Computed values

Formula & Space group & expt. & Method & Formation energy [eV/atom] \\
\hline
Cs$_{2}$PtHg & Fm$\bar{3}$m & - & GGA-PBE & -0.01 \\
NaVO$_{3}$ & Pc & NaVO3 (C2/c): formation enthalpy -1145.8 kJ/mol (298 K) & r²SCAN & -2.44 \\
K$_{2}$AgBi & I4/mmm & - & GGA-PBE & -0.21 \\
RbKTa$_{2}$O$_{6}$ & Cm & - & r²SCAN & -2.88 \\
CsZnVO$_{4}$ & Pna2$_{1}$ & - & r²SCAN & -2.32 \\
BaPtAl & P213 & - & r²SCAN & -0.92 \\
RbCoO$_{2}$ & P4/nmm & - & r²SCAN+U & -1.38 \\
InBN$_{2}$ & P$\bar{4}$m2 & - & SevenNet-0 (machine-learned potential) & 0.00 \\